{"compound": "monoclinic barium scandium technetium oxide (Ba2ScTcO6)", "space_group": "#12", "method": "r2SCAN", "unit cell volume [Å³]": 572.0, "number of formula units Z": 4, "volume per atom [Å³]": 14.30}
{"compound": "B6Sb5As", "space_group": "Cm", "method": "PBEsol", "cell volume [Å³]": 411.8, "number of formula units Z": 2}
{"compound": "tetragonal silver aluminium telluride", "space_group": "#122", "method": "HSE06+D3", "cell volume V [Å³]": 467.4, "number of atoms in the cell": 16}
{"compound": "PdAuAl4", "space_group": "P4/mmm", "method": "PBE", "volume of the conventional unit cell (6 atoms) [Å³]": 108.4}
{"compound": "trigonal lithium indium sulfide", "space_group": "#164", "method": "WC", "unit cell volume (4 atoms) [Å³]": 75.61, "volume per atom [Å³]": 18.90}
{"compound": "tetragonal calcium mercury fluoride (CaHgF4)", "space_group": "#123", "method": "HSE06", "unit cell volume [Å³]": 84.70, "number of formula units Z": 1}
{"compound": "L11 CuPt", "method": "HSE03", "unit cell volume (hexagonal axes) [Å³]": 82.45, "number of atoms in the cell": 6}
{"compound": "rhombohedral Pt4Ge3As2Te3", "space_group": "#146", "method": "r2SCAN+rVV10", "unit-cell volume (hexagonal axes, Z = 3) [Å³]": 717.1}